1. CsYCdSe3 in Cmcm, holes: r2SCAN+SOC Seebeck coefficient at 900 K (doping 1e+18 per cm³) 680 μV/K, Seebeck coefficient at 900 K (doping 1e+19 per cm³) 482 μV/K, Seebeck coefficient at 900 K (doping 1e+20 per cm³) 288 μV/K, Seebeck coefficient at 900 K (doping 1e+21 per cm³) 121 μV/K
2. SrGe4O9 in P321, holes: r2SCAN+SOC (remark: The holes are so heavy that they may hop rather than move in bands, which the calculation assumes) Seebeck coefficient at 900 K (doping 1e+18 per cm³) 858 μV/K, Seebeck coefficient at 900 K (doping 1e+19 per cm³) 659 μV/K, Seebeck coefficient at 900 K (doping 1e+20 per cm³) 461 μV/K, Seebeck coefficient at 900 K (doping 1e+21 per cm³) 261 μV/K
3. Ga4SnSb2Se in I-42m, holes: r2SCAN+SOC (remark: The undoped crystal's own electrons and holes change the coefficient by 10 μV/K or more up to 10¹⁹ per cm³ at 600 K and up to 10¹⁹ at 900 K, and the second set's often at heavier doping and lower temperature too. Those values, of which some even have their sign reversed, hang on the gap, and on giving electrons and holes the same relaxation time. r2SCAN usually makes a gap too narrow. HSE06 gives these bands a gap of 0.59 eV) Seebeck coefficient at 900 K (doping 1e+18 per cm³) -126 μV/K, Seebeck coefficient at 900 K (doping 1e+19 per cm³) 128 μV/K, Seebeck coefficient at 900 K (doping 1e+20 per cm³) 228 μV/K, Seebeck coefficient at 900 K (doping 1e+21 per cm³) 104 μV/K
4. Hf3Ir5B2 in P4/mbm, electrons: HSE06+SOC Seebeck coefficient at 900 K (doping 1e+18 per cm³) -2 μV/K, Seebeck coefficient at 900 K (doping 1e+19 per cm³) -2 μV/K, Seebeck coefficient at 900 K (doping 1e+20 per cm³) -2 μV/K, Seebeck coefficient at 900 K (doping 1e+21 per cm³) 0 μV/K
5. pucherite (bismuth orthovanadate), electrons: HSE06+SOC Seebeck coefficient at 900 K (doping 1e+18 per cm³) -825 μV/K, Seebeck coefficient at 900 K (doping 1e+19 per cm³) -627 μV/K, Seebeck coefficient at 900 K (doping 1e+20 per cm³) -428 μV/K, Seebeck coefficient at 900 K (doping 1e+21 per cm³) -230 μV/K
6. K2Sn2O3 in I213, holes: r2SCAN+SOC Seebeck coefficient at 900 K (doping 1e+18 per cm³) 473 μV/K, Seebeck coefficient at 900 K (doping 1e+19 per cm³) 279 μV/K, Seebeck coefficient at 900 K (doping 1e+20 per cm³) 117 μV/K
7. coccinite (mercury(II) iodide), electrons: r2SCAN+SOC Seebeck coefficient at 900 K (doping 1e+18 per cm³) -452 μV/K, Seebeck coefficient at 900 K (doping 1e+19 per cm³) -260 μV/K, Seebeck coefficient at 900 K (doping 1e+20 per cm³) -116 μV/K
8. α-gallium orthophosphate, electrons: r2SCAN+SOC Seebeck coefficient at 900 K (doping 1e+18 per cm³) -548 μV/K, Seebeck coefficient at 900 K (doping 1e+19 per cm³) -351 μV/K, Seebeck coefficient at 900 K (doping 1e+20 per cm³) -166 μV/K
9. In2AlAs3 in I-4m2, electrons: HSE06+SOC Seebeck coefficient at 900 K (doping 1e+18 per cm³) -310 μV/K, Seebeck coefficient at 900 K (doping 1e+19 per cm³) -141 μV/K
10. zincblende cadmium(II) sulfide, electrons: r2SCAN+SOC Seebeck coefficient at 900 K (doping 1e+18 per cm³) -407 μV/K, Seebeck coefficient at 900 K (doping 1e+19 per cm³) -218 μV/K, Seebeck coefficient at 900 K (doping 1e+20 per cm³) -79 μV/K
11. LaBiO3 in R3c, holes: r2SCAN+SOC Seebeck coefficient at 900 K (doping 1e+18 per cm³) 854 μV/K, Seebeck coefficient at 900 K (doping 1e+19 per cm³) 656 μV/K, Seebeck coefficient at 900 K (doping 1e+20 per cm³) 457 μV/K, Seebeck coefficient at 900 K (doping 1e+21 per cm³) 258 μV/K
12. CdP4 (cadmium tetraphosphide) in P21/c, electrons: r2SCAN+SOC (remark: The undoped crystal's own electrons and holes change the coefficient by 10 μV/K or more up to 10¹⁸ per cm³ at 600 K and up to 10¹⁹ at 900 K, and the second set's often at heavier doping and lower temperature too. Those values hang on the gap, and on giving electrons and holes the same relaxation time. r2SCAN usually makes a gap too narrow. HSE06 gives these bands a gap of 1.03 eV) Seebeck coefficient at 900 K (doping 1e+18 per cm³) -20 μV/K, Seebeck coefficient at 900 K (doping 1e+19 per cm³) -407 μV/K, Seebeck coefficient at 900 K (doping 1e+20 per cm³) -262 μV/K, Seebeck coefficient at 900 K (doping 1e+21 per cm³) -105 μV/K
13. BaIn2(P2O7)2 in C2/c, holes: r2SCAN+SOC (remark: The holes are so heavy that they may hop rather than move in bands, which the calculation assumes) Seebeck coefficient at 900 K (doping 1e+18 per cm³) 794 μV/K, Seebeck coefficient at 900 K (doping 1e+19 per cm³) 596 μV/K, Seebeck coefficient at 900 K (doping 1e+20 per cm³) 397 μV/K, Seebeck coefficient at 900 K (doping 1e+21 per cm³) 197 μV/K
14. Ag2TeSe in Cm, holes: r2SCAN+SOC (remark: The undoped crystal's own electrons and holes change the coefficient by 10 μV/K or more up to 10²¹ per cm³ at 300 K, up to 10²¹ at 600 K and up to 10²¹ at 900 K, and the second set's often at heavier doping and lower temperature too. Those values, of which some even have their sign reversed, hang on the overlap, and on giving electrons and holes the same relaxation time. r2SCAN can close a real gap. HSE06 gives these bands no gap) Seebeck coefficient at 900 K (doping 1e+18 per cm³) -25 μV/K, Seebeck coefficient at 900 K (doping 1e+19 per cm³) -25 μV/K, Seebeck coefficient at 900 K (doping 1e+20 per cm³) -24 μV/K, Seebeck coefficient at 900 K (doping 1e+21 per cm³) -6 μV/K
15. C6H2KN3O7 in P21/m, holes: r2SCAN+SOC Seebeck coefficient at 900 K (doping 1e+18 per cm³) 760 μV/K, Seebeck coefficient at 900 K (doping 1e+19 per cm³) 562 μV/K, Seebeck coefficient at 900 K (doping 1e+20 per cm³) 363 μV/K, Seebeck coefficient at 900 K (doping 1e+21 per cm³) 166 μV/K
16. Ba2SrWO6 in R-3, electrons: HSE06+SOC Seebeck coefficient at 900 K (doping 1e+18 per cm³) -728 μV/K, Seebeck coefficient at 900 K (doping 1e+19 per cm³) -530 μV/K, Seebeck coefficient at 900 K (doping 1e+20 per cm³) -333 μV/K, Seebeck coefficient at 900 K (doping 1e+21 per cm³) -148 μV/K
17. InGaAl2O6 in C2/c, electrons: HSE06+SOC Seebeck coefficient at 900 K (doping 1e+18 per cm³) -507 μV/K, Seebeck coefficient at 900 K (doping 1e+19 per cm³) -311 μV/K, Seebeck coefficient at 900 K (doping 1e+20 per cm³) -135 μV/K
18. Ta4Ir5Sb5 in I-4, holes: HSE06+SOC Seebeck coefficient at 900 K (doping 1e+18 per cm³) 741 μV/K, Seebeck coefficient at 900 K (doping 1e+19 per cm³) 544 μV/K, Seebeck coefficient at 900 K (doping 1e+20 per cm³) 347 μV/K, Seebeck coefficient at 900 K (doping 1e+21 per cm³) 159 μV/K
19. AgZn2InTe4 in I-42m, holes: r2SCAN+SOC (remark: The undoped crystal's own electrons and holes change the coefficient by 10 μV/K or more up to 10¹⁸ per cm³ at 900 K, and the second set's often at heavier doping and lower temperature too. Those values hang on the gap, and on giving electrons and holes the same relaxation time. r2SCAN usually makes a gap too narrow. HSE06 gives these bands a gap of 1.28 eV) Seebeck coefficient at 900 K (doping 1e+18 per cm³) 588 μV/K, Seebeck coefficient at 900 K (doping 1e+19 per cm³) 421 μV/K, Seebeck coefficient at 900 K (doping 1e+20 per cm³) 234 μV/K, Seebeck coefficient at 900 K (doping 1e+21 per cm³) 94 μV/K
20. SrPtGe in P213, electrons: HSE06+SOC Seebeck coefficient at 900 K (doping 1e+18 per cm³) 20 μV/K, Seebeck coefficient at 900 K (doping 1e+19 per cm³) 20 μV/K, Seebeck coefficient at 900 K (doping 1e+20 per cm³) 19 μV/K, Seebeck coefficient at 900 K (doping 1e+21 per cm³) 19 μV/K
21. SrMgBiF in P4/nmm, electrons: r2SCAN+SOC (remark: The undoped crystal's own electrons and holes change the coefficient by 10 μV/K or more up to 10¹⁸ per cm³ at 900 K, and the second set's often at heavier doping and lower temperature too. Those values hang on the gap, and on giving electrons and holes the same relaxation time. r2SCAN usually makes a gap too narrow. HSE06 gives these bands a gap of 0.78 eV) Seebeck coefficient at 900 K (doping 1e+18 per cm³) -386 μV/K, Seebeck coefficient at 900 K (doping 1e+19 per cm³) -384 μV/K, Seebeck coefficient at 900 K (doping 1e+20 per cm³) -219 μV/K, Seebeck coefficient at 900 K (doping 1e+21 per cm³) -94 μV/K
22. La2Zr2O7 in Cmc21, holes: r2SCAN+SOC (remark: The holes are so heavy that they may hop rather than move in bands, which the calculation assumes) Seebeck coefficient at 900 K (doping 1e+18 per cm³) 868 μV/K, Seebeck coefficient at 900 K (doping 1e+19 per cm³) 670 μV/K, Seebeck coefficient at 900 K (doping 1e+20 per cm³) 471 μV/K, Seebeck coefficient at 900 K (doping 1e+21 per cm³) 276 μV/K
23. Pb3Zn3(TeO6)(PO4)2 in P321, electrons: HSE06+SOC Seebeck coefficient at 900 K (doping 1e+18 per cm³) -562 μV/K, Seebeck coefficient at 900 K (doping 1e+19 per cm³) -365 μV/K, Seebeck coefficient at 900 K (doping 1e+20 per cm³) -178 μV/K, Seebeck coefficient at 900 K (doping 1e+21 per cm³) -41 μV/K
24. Se2S in C2, electrons: r2SCAN+SOC Seebeck coefficient at 900 K (doping 1e+18 per cm³) -704 μV/K, Seebeck coefficient at 900 K (doping 1e+19 per cm³) -509 μV/K, Seebeck coefficient at 900 K (doping 1e+20 per cm³) -318 μV/K, Seebeck coefficient at 900 K (doping 1e+21 per cm³) -161 μV/K